We ran DFT-r2SCAN on cubic Pd<sub>2</sub>AgSn (Fm-3m) and found that its cell volume V is 267.4 Å³ and its number of formula units Z is 4.
We ran r2SCAN+D4+SOC on KAgZnS2 (P2/c) and found that its volume of the conventional unit cell is 237.9 Å³ and its number of formula units Z is 2.
We ran r2SCAN+rVV10 on monoclinic Rb<sub>2</sub>LaNpSe<sub>4</sub> (P2/m) and found that its unit cell volume (Z = 1) is 262.6 Å³.
We ran r2SCAN+D3(BJ)-ATM on orthorhombic Nb<sub>6</sub>Cu<sub>3</sub>Ag (Amm2) and found that its volume of the conventional unit cell is 320.5 Å³, its number of atoms in the cell is 20 and its volume per atom is 16.02 Å³.
We ran DFT-r2SCAN on tetragonal ZrTaS (P4/nmm) and found that its unit cell volume (6 atoms) is 110.5 Å³.
We ran DFT-PBE on PbO (P4/nmm) and found that its volume of the conventional unit cell is 92.44 Å³, its number of atoms in the cell is 4 and its volume per atom is 23.11 Å³.
When tetragonal Hg<sub>2</sub>Zn<sub>5</sub>Se<sub>7</sub> (I-4m2) is calculated with DFT-PBEsol, the unit cell volume (Z = 2) is 673.9 Å³.
We ran DFT-r2SCAN on cubic Ni<sub>24</sub>Ir<sub>5</sub> (I-43m) and found that its cell volume V (Z = 2) is 654.8 Å³ and its volume per atom is 11.29 Å³.
We ran DFT-PBEsol on Li2Ga2Se3S (Cm) and found that its cell volume is 351.4 Å³ and its number of formula units Z is 2.
We ran DFT-r2SCAN on tetragonal UAu<sub>4</sub>Zn<sub>2</sub> (I4/mmm) and found that its unit cell volume is 258.3 Å³, its number of atoms in the cell is 14 and its volume per atom is 18.45 Å³.
We ran DFT-r2SCAN on monoclinic Ba<sub>2</sub>SnGeO<sub>6</sub> (P2<sub>1</sub>) and found that its unit-cell volume (20 atoms) is 355.1 Å³.
We ran PET-OMATPES (a learned potential that was trained on r2SCAN), at its own relaxed structure and not DFT's on tetragonal U<sub>3</sub>Si and found that its unit cell volume is 304.5 Å³ and its number of formula units Z is 4.
When orthorhombic La<sub>3</sub>BiO<sub>6</sub> (Cmc2<sub>1</sub>) is calculated with DFT-r2SCAN, the conventional cell volume (Z = 4) is 688.0 Å³.
When cotunnite-type CaH<sub>2</sub> (Pnma) is calculated with DFT-PBE, the cell volume (Z = 4) is 142.6 Å³.
When Hf2SnS3Se3 (P3m1) is calculated with rVV10, the unit-cell volume is 220.5 Å³ and the number of atoms in the cell is 9.
We ran r2SCAN+rVV10 on rhombohedral YInN<sub>2</sub> (R-3m) and found that its cell volume V (hexagonal axes) is 162.0 Å³, its number of formula units Z is 3 and its volume per atom is 13.50 Å³.
We ran PBE+D3(BJ) on monoclinic ordered GaTe<sub>0.25</sub>Se<sub>0.75</sub> (Cm) and found that its unit cell volume is 827.8 Å³ and its number of atoms in the cell is 32.
We ran r2SCAN+rVV10 on Tb5ThAs6 (C2/m) and found that its unit-cell volume is 599.0 Å³ and its number of atoms in the cell is 24.
When orthorhombic Cs<sub>2</sub>SnGeBr<sub>3</sub>Cl<sub>3</sub> (Pmmm) is calculated with PET-OMAD-S+D3(BJ) (machine-learned potential), the volume of the conventional unit cell is 317.7 Å³, the number of formula units Z is 1 and the volume per atom is 31.77 Å³.
When low cristobalite (SiO<sub>2</sub>) is calculated with BKS (force field), the unit-cell volume is 158.2 Å³ and the number of formula units Z is 4.
We ran DFT-r2SCAN on La3NiSn2 (Pnma) and found that its cell volume (Z = 4) is 718.3 Å³ and its volume per atom is 29.93 Å³.
We ran DFT-r2SCAN on tetragonal Ti<sub>2</sub>CoCu (P4/mmm) and found that its volume of the unit cell is 54.05 Å³, its number of formula units Z is 1 and its volume per atom is 13.51 Å³.
We ran PBE+D3(BJ) on ZrSSe (P3m1) and found that its cell volume V is 69.29 Å³ and its number of atoms in the cell is 3.
When monoclinic CaVF<sub>5</sub> (P2<sub>1</sub>/c) is calculated with r2SCAN+U, the volume of the unit cell is 396.2 Å³ and the number of atoms in the cell is 28.